Calculated properties

Q: What does PBEsol give for V2Ta (P-3m1) (on the lattice of V2W)?
A: The electron-phonon resistivity at 300 K is 27.2 μΩ-cm.

Task: estimate the r2SCAN result for Ca3Pd2 (R-3).
Answer: electron-phonon resistivity at 300 K 20.0 μΩ-cm

Q: What does PBEsol give for Co6Ge2Si (Amm2)?
A: The electron-phonon resistivity at 300 K is 120.0 μΩ-cm.

Q: What does PBEsol give for Mo2Zn (P-3m1) (lattice parameters set to Mo2Al values)?
A: The electron-phonon resistivity at 300 K is 11.7 μΩ-cm.

Q: What does r2SCAN give for Ti2Pd3 (Cmcm)?
A: The electron-phonon resistivity at 300 K is 49.0 μΩ-cm.

Task: estimate the r2SCAN result for HfTaMo4 (Cmmm) (lattice parameters set to TiTaMo4 values).
Answer: electron-phonon resistivity at 300 K 5.1 μΩ-cm

Task: estimate the PBEsol result for Ir2MnGa (Fm-3m).
Answer: electron-phonon resistivity at 300 K 29.0 μΩ-cm

Q: What does PBEsol give for CaMgPd2Si2 (P-3m1)?
A: The electron-phonon resistivity at 300 K is 17.7 μΩ-cm.

Task: estimate the r2SCAN result for ZrIr2In (I4/mmm).
Answer: electron-phonon resistivity at 300 K 8.9 μΩ-cm

Q: What does PBEsol give for SrPd (Cmcm) (remark: doubtful)?
A: The electron-phonon resistivity at 300 K is 23.0 μΩ-cm.

Q: What does PBEsol give for HfNbSi (Ima2) (on the lattice of HfWSi)?
A: The electron-phonon resistivity at 300 K is 24.1 μΩ-cm.

Task: estimate the r2SCAN result for Er2Mg3Ru (P4/mmm).
Answer: electron-phonon resistivity at 300 K 9.6 μΩ-cm

Q: What does r2SCAN give for Ta3Ti3CN2 (P3m1)?
A: The electron-phonon resistivity at 300 K is 53.1 μΩ-cm.

Q: What does r2SCAN give for AgCu2AlS4 (I-42m)?
A: The electron-phonon resistivity at 300 K is 63.8 μΩ-cm.

Q: What does r2SCAN give for Sc3Zr5N8 (R-3m)?
A: The electron-phonon resistivity at 300 K is 16.0 μΩ-cm.

Task: estimate the r2SCAN result for Ti3Al5 (Cmmm).
Answer: electron-phonon resistivity at 300 K 23.0 μΩ-cm

Task: estimate the PBEsol + spin-orbit coupling result for HfMoAs (P-62m).
Answer: electron-phonon resistivity at 300 K 65.0 μΩ-cm

Task: estimate the r2SCAN result for η-AuSn4 (Ccce).
Answer: electron-phonon resistivity at 300 K 32.0 μΩ-cm

Q: What does r2SCAN give for rock-salt HfC (uniaxially strained by +1% along [110])?
A: The electron-phonon resistivity at 300 K is 13.8 μΩ-cm.
As measured, unstrained HfC (Fm-3m) has a resistivity of 40 μΩ cm (ceramic).

Q: What does r2SCAN give for FeSi-type ZrSb?
A: The electron-phonon resistivity at 300 K is 23.0 μΩ-cm.

Q: What does r2SCAN give for TaAgZn2 (P4mm)?
A: The electron-phonon resistivity at 300 K is 10.7 μΩ-cm.

Task: estimate the r2SCAN result for BaMgAu2Zn2 (P-3m1) (lattice parameters set to BaMgAu2Al2 values).
Answer: electron-phonon resistivity at 300 K 22.8 μΩ-cm

Task: estimate the PBEsol result for BaAgIn2Ge (Imm2).
Answer: electron-phonon resistivity at 300 K 34.2 μΩ-cm

Q: What does PBEsol give for antiperovskite La3InO (Pm-3m)?
A: The electron-phonon resistivity at 300 K is 21.6 μΩ-cm.

Task: estimate the r2SCAN result for Sc2SeS (P63/mmc).
Answer: electron-phonon resistivity at 300 K 43.1 μΩ-cm

Q: What does r2SCAN give for LaPtNiAl (R3m)?
A: The electron-phonon resistivity at 300 K is 21.2 μΩ-cm.

Q: What does PBEsol give for Lu4N3 (I4/mmm) (lattice parameters set to Y4N3 values)?
A: The electron-phonon resistivity at 300 K is 42.4 μΩ-cm.

Task: estimate the r2SCAN result for Y3LiAl3Ge2 (P-62m).
Answer: electron-phonon resistivity at 300 K 34.4 μΩ-cm

Q: What does r2SCAN give for NdRe2Ge2 (C2/m)?
A: The electron-phonon resistivity at 300 K is 71.6 μΩ-cm.

Q: What does PBEsol give for CaCu2Sn (R-3m) (lattice parameters set to CaPd2Sn values)?
A: The electron-phonon resistivity at 300 K is 22.2 μΩ-cm.

Task: estimate the r2SCAN result for Hf2NbC3 (P-3m1).
Answer: electron-phonon resistivity at 300 K 26.0 μΩ-cm

Q: What does PBEsol give for Ti3NbN2 (Imm2)?
A: The electron-phonon resistivity at 300 K is 56.2 μΩ-cm.